When CuPS₃ (P4₂/mnm, #136) (at a temperature of 600 K) is calculated with r²SCAN, the lattice component of thermal conductivity (κ_l) is 1.5 W/(m K), the lattice thermal conductivity without isotope scattering is 1.5 W/(m K), the κ_ph with boundary scattering for 100 nm grains is 1.1 W/(m K), the lattice thermal diffusivity (D_lat) is 0.81 mm²/s, the volumetric heat capacity at constant volume is 1.88 MJ/(m³ K) and the heat-capacity-weighted anharmonic phonon linewidth as a percentage of frequency is 7.6.